Computed values

- rock-salt tantalum monocarbide (Fm-3m): AM05 electronic DOS in a window of about ±0.4 eV centered on the Fermi energy 0.306 states/eV per atom
- trigonal TaNbCN (P3m1), P-on-C substitution, 11.1% P: DFT-PBEsol electronic DOS in a window of about ±0.4 eV centered on the Fermi energy 0.380 states/eV per atom
- tetragonal LaPd2Pb (P4/mmm): rSCAN electronic DOS in a window of about ±0.4 eV centered on the Fermi energy 0.505 states/eV per atom
- trigonal Ta3Nb5N8 (P3m1), C-on-N substitution (site 7 of 8), 4.17% C: DFT-PBEsol (remark: doubtful) electronic DOS in a window of about ±0.4 eV centered on the Fermi energy 0.157 states/eV per atom
- trigonal TiZr3SSe7 (P3m1): DFT-PBE electronic DOS in a window of about ±0.4 eV centered on the Fermi energy 0.211 states/eV per atom
- tetragonal Hf8N5 (P-4m2), neutral Hf-site vacancy (site 4 of 4), 26-atom cell: DFT (r2SCAN) electronic DOS in a window of about ±0.4 eV centered on the Fermi energy 0.448 states/eV per atom
- B2 rhodium aluminide (Pm-3m): LDA (VWN) electronic DOS in a window of about ±0.4 eV centered on the Fermi energy 0.287 states/eV per atom
- cubic RuOs3Al4 (Im-3m): LAK electronic DOS in a window of about ±0.4 eV centered on the Fermi energy 0.660 states/eV per atom, ΔE_mix vs. Pm-3m OsAl and Pm-3m RuAl 0.911 meV atom⁻¹
- trigonal Hf3CN2 (P-3m1), O-on-C substitution, 1 in 4: DFT-PBE electronic DOS in a window of about ±0.4 eV centered on the Fermi energy 0.278 states/eV per atom
- Pt (Fm-3m), Pd substituting for Pt, 1 in 27: DFT (LDA) electronic DOS in a window of about ±0.4 eV centered on the Fermi energy 1.515 states/eV per atom
- cubic Sc2ZnCd (Fm-3m): DFT (LDA) electronic DOS in a window of about ±0.4 eV centered on the Fermi energy 0.941 states/eV per atom, Voigt–Reuss–Hill shear modulus 40.86 GPa, Young's modulus E in the Hill approximation 106.4 GPa, highest phonon frequency at q = 0 for the cell used in the calculation 216.0 1/cm, ν_VRH 0.302, polycrystalline longitudinal sound velocity 4.936 km s⁻¹
- L1₂-ordered AgPt3: optB88-vdW electronic DOS in a window of about ±0.4 eV centered on the Fermi energy 0.924 states/eV per atom
- orthorhombic LaYRu4Si4 (Cmmm): optB88-vdW electronic DOS in a window of about ±0.4 eV centered on the Fermi energy 0.489 states/eV per atom
- trigonal Ge5SiC2 (P3m1), Ga-on-Ge substitution (next to 3 Ge and 1 Si), 1 in 20: DFT (LDA) electronic DOS in a window of about ±0.4 eV centered on the Fermi energy 0.142 states/eV per atom
- orthorhombic Sr2Cu3InO7 (Pmmm), +1% uniaxial strain along [001]: DFT-PBEsol electronic DOS in a window of about ±0.4 eV centered on the Fermi energy 0.286 states/eV per atom
- hexagonal ZrNbN2 (P-6m2): SCAN electronic DOS in a window of about ±0.4 eV centered on the Fermi energy 0.379 states/eV per atom
- tetragonal TaNbC2 (P4/mmm), 1 + 1 superlattice: DFT (r2SCAN) electronic DOS in a window of about ±0.4 eV centered on the Fermi energy 0.325 states/eV per atom, free-carrier plasma energy averaged over all directions 7.886 eV, Drude plasma frequency for light polarized in the basal plane 7.848 eV, Drude plasma frequency for light polarized along c 7.962 eV, direction-averaged ρλ 7.244 10⁻¹⁶ Ω m², basal-plane resistivity scaling figure of merit (ρ_0λ) 7.283 10⁻¹⁶ Ω m²
- rhombohedral Sn3Si7 (R3m), As-on-Si substitution (site 7 of 7), 14.3% As: DFT (LDA) electronic DOS in a window of about ±0.4 eV centered on the Fermi energy 0.142 states/eV per atom
- B2 TaW: DFT-PBEsol electronic DOS in a window of about ±0.4 eV centered on the Fermi energy 0.746 states/eV per atom, highest phonon frequency at q = 0 for the cell used in the calculation 197.4 1/cm, mixing energy relative to W and Ta in the Im-3m structure -101.0 meV atom⁻¹
- rhombohedral Hf3WC4 (R-3m), neutral C-site vacancy (next to 6 Hf), 32-atom cell: DFT-PBEsol electronic DOS in a window of about ±0.4 eV centered on the Fermi energy 0.260 states/eV per atom
- cubic RuPd3 (Pm-3m): DFT-PBE electronic DOS in a window of about ±0.4 eV centered on the Fermi energy 1.618 states/eV per atom, Voigt–Reuss–Hill shear modulus 85.15 GPa, Young's modulus E in the Hill approximation 223.9 GPa, highest phonon frequency at q = 0 for the cell used in the calculation 212.4 1/cm, mixing energy relative to Pd and Ru in the Fm-3m structure 171.4 meV atom⁻¹, ν_VRH 0.315
- AlB3As4 (C2/m): PBE+D3(BJ) electronic DOS in a window of about ±0.4 eV centered on the Fermi energy 0.097 states/eV per atom
- tetragonal LaSn2Pb (P4/mmm): WC electronic DOS in a window of about ±0.4 eV centered on the Fermi energy 0.573 states/eV per atom, Voigt–Reuss–Hill shear modulus 27.88 GPa, Young's modulus E in the Hill approximation 72.35 GPa, highest phonon frequency at q = 0 for the cell used in the calculation 134.5 1/cm, ΔE_mix vs. Pm-3m LaPb3 and Pm-3m LaSn3 7.768 meV atom⁻¹, ν_VRH 0.298
- NbSnS2 (P63/mmc), Se substituting for S, 1 in 16: DFT-PBEsol (remark: doubtful) electronic DOS in a window of about ±0.4 eV centered on the Fermi energy 0.324 states/eV per atom
- tetragonal WMoGe2Si2 (P4mm), Nb-on-W substitution, 1 in 4: SCAN electronic DOS in a window of about ±0.4 eV centered on the Fermi energy 0.207 states/eV per atom
- monoclinic PdNiGeSi (Pm): DFT (LDA) electronic DOS in a window of about ±0.4 eV centered on the Fermi energy 0.283 states/eV per atom
- NiPd3SiGe3 (Pm): optB86b-vdW electronic DOS in a window of about ±0.4 eV centered on the Fermi energy 0.293 states/eV per atom
- monoclinic Cu2OS (P21/m): SCAN electronic DOS in a window of about ±0.4 eV centered on the Fermi energy 0.499 states/eV per atom
- orthorhombic Mo3B (Cmcm), C-on-B substitution, 1 in 6: DFT-PBE electronic DOS in a window of about ±0.4 eV centered on the Fermi energy 0.661 states/eV per atom
- trigonal Ti2Nb3CrN6 (P3m1): DFT-PBE electronic DOS in a window of about ±0.4 eV centered on the Fermi energy 0.422 states/eV per atom, spin polarization P close to the Fermi level -2.34 %, max. atomic spin moment m_s 2.112 μ_B
- B2 TiRu (Pm-3m): DFT-PBEsol electronic DOS in a window of about ±0.4 eV centered on the Fermi energy 0.289 states/eV per atom, Voigt–Reuss–Hill shear modulus 116.7 GPa, Young's modulus E in the Hill approximation 300.4 GPa, C11 450.5 GPa, C12 126.5 GPa, C44 93.54 GPa
- cubic ZrNb3C4 (Pm-3m): DFT-PBEsol (remark: doubtful) electronic DOS in a window of about ±0.4 eV centered on the Fermi energy 0.340 states/eV per atom, ΔE_mix vs. Fm-3m ZrC and Fm-3m NbC 16.39 meV atom⁻¹